Calculations on cubic FeW7Ta24 (space group Fm-3m) with DFT-r2SCAN yield a total magnetic moment of 0.00 μB/formula unit. Calculations on triclinic Ca3N4 (space group P-1) with DFT-r2SCAN yield a total magnetic moment of 0.00 μB/formula unit. With HSEsol, we obtain for LiMg2AlTe4 (space group Pc) a total magnetic moment of 0.00 μB/formula unit. With PBEsol+SOC, we obtain for tetragonal Fe8Pd (space group I4/mmm) (remark: another spin order may be lower) a total magnetic moment of 21.10 μB/formula unit.